DFT results

When Al₂NdGe₂ (P3̄m1) is calculated with SevenNet-l3i5 (machine-learned potential), the cell volume is 110.5 Å³, the number of formula units Z is 1 and the volume per atom is 22.10 Å³.

We ran PBE on HgK₄P₂ (R3̄m) and found that its cell volume (hexagonal axes) is 770.3 Å³, its number of atoms in the cell is 21 and its volume per atom is 36.68 Å³.

We ran PBE on NbZrN₂ (R3̄m) and found that its cell volume (hexagonal axes) is 137.0 Å³ and its number of atoms in the cell is 12.

We ran r²SCAN on MoBa₂N₂ (Ibam) and found that its cell volume is 499.2 Å³ and its number of formula units Z is 4.

When HfZrCrMo3 (R3m) is calculated with PBEsol, the cell volume (hexagonal axes, 18 atoms) is 303.9 Å³.

When MgV3O8 (P21/c) is calculated with r2SCAN+U, the cell volume is 595.7 Å³ and the number of atoms in the cell is 48.

We ran rVV10 on Al₂ScInN₄ (P3m1) and found that its cell volume is 104.4 Å³ and its number of formula units Z is 1.

We ran vdW-DF3-opt2 on HfTe₂ (P3̄m1) and found that its cell volume is 88.83 Å³ and its number of formula units Z is 1.

We ran r²SCAN on Sr-fresnoite (TiSr₂Si₂O₈) and found that its cell volume (26 atoms) is 355.2 Å³ and its volume per atom is 13.66 Å³.

When AlGa (C2/m) is calculated with PBEsol, the cell volume is 135.5 Å³, the number of formula units Z is 4 and the volume per atom is 16.94 Å³.

When PtNiS4 (P2/m) is calculated with HSE06+D3(BJ), the cell volume is 94.95 Å³ and the number of formula units Z is 1.

We ran HSE06 on Cu₂Au₃Ba (P6/mmm) and found that its cell volume is 122.4 Å³ and its number of formula units Z is 1.

When Ga₂AsBi (P4̄m2) is calculated with PBE+D3(BJ), the cell volume is 109.3 Å³, the number of atoms in the cell is 4 and the volume per atom is 27.32 Å³.

When CaP₄ (P2₁/c) is calculated with HSE06, the cell volume (10 atoms) is 231.7 Å³ and the volume per atom is 23.17 Å³.

When Ba2FeTaO6 (Fm-3m) is calculated with r2SCAN+rVV10 (remark: not the ground state), the cell volume is 529.5 Å³ and the number of formula units Z is 4.

When InGa2Sb3 (Cmc21) is calculated with PBEsol, the cell volume is 730.5 Å³ and the number of atoms in the cell is 24.

When Al₂AsSb (Pmm2) is calculated with LDA, the cell volume is 303.1 Å³, the number of formula units Z is 3 and the volume per atom is 25.26 Å³.

When CuRu₇ (Fm3̄m) is calculated with PBEsol, the cell volume (32 atoms) is 422.7 Å³ and the volume per atom is 13.21 Å³.

We ran r²SCAN on B₄As₃N (P4̄3m) and found that its cell volume (8 atoms) is 92.07 Å³.

When In₂CoLa (Cmcm) is calculated with r²SCAN, the cell volume (16 atoms) is 351.8 Å³ and the volume per atom is 21.99 Å³.

We ran r2SCAN+rVV10 on HgK₃Cl₃ (Pm3̄m) and found that its cell volume (7 atoms) is 247.6 Å³.

When Au₂PdSr₆ (Pnnm) is calculated with r²SCAN, the cell volume (18 atoms) is 738.7 Å³ and the volume per atom is 41.04 Å³.

We ran rigid-ion Morse (force field) on Cr₂MgO₄ (I4₁/amd) (remark: doubtful) and found that its cell volume (28 atoms) is 295.5 Å³ and its volume per atom is 10.55 Å³.

We ran r²SCAN on RhY₄H₁₂ (Im3̄m) and found that its cell volume is 334.9 Å³ and its number of atoms in the cell is 34.

When KCs₄H₅ (R3̄m) is calculated with PET-OMAD-S (machine-learned potential), the cell volume (hexagonal axes, 30 atoms) is 859.2 Å³ and the volume per atom is 28.64 Å³.

We ran PBEsol on Ir₁₆FeHf₁₅La₈ (P4̄m2) and found that its cell volume (Z = 1) is 864.0 Å³.

When Sc4RhAg3 (P4/mmm) is calculated with HSE06, the cell volume (Z = 1) is 153.9 Å³.

We ran r2SCAN-L on SiTe₂ (I4/mcm) and found that its cell volume is 324.5 Å³ and its number of atoms in the cell is 12.

We ran LDA on Pt2Si (P-62m) and found that its cell volume (Z = 3) is 127.3 Å³.

We ran r²SCAN on AlNiIrNb (P4₂/mmc) and found that its cell volume is 114.3 Å³ and its number of formula units Z is 2.

When In₂CuNi (P4/mmm) is calculated with SevenNet-0 (machine-learned potential), the cell volume (Z = 1) is 65.35 Å³.

We ran r²SCAN on GaCa₂Si₃ (Pmm2) and found that its cell volume (Z = 1) is 124.7 Å³.